Calculated properties

r2SCAN with HSE06 band edges gives Mg on the Y site in monoclinic yttrium monosilicate (Y2SiO5) (P21/c, no. 14) (site 4e at 0.03 0.13 0.23) (remark: further charges may be stable) a number of unpaired electrons (q = +2) of 1, a number of unpaired electrons (q = 0) of 1 and a number of unpaired electrons (q = -1) of 0.00.

r2SCAN with HSE06 band edges predicts that Zn on Se's site in Zn3BeSe4 (I-42m) has a number of unpaired electrons (q = +2) of 0.00, a number of unpaired electrons (q = +1) of 1, a number of unpaired electrons (q = 0) of 0.00, a number of unpaired electrons (q = -1) of 1 and a number of unpaired electrons (q = -2) of 0.00.